Simulation summary

Task: estimate the r2SCAN+U result for Li4Mn3Fe3Te2O16 (space group Cm).
Answer: formation energy from the elements -1.81 eV/atom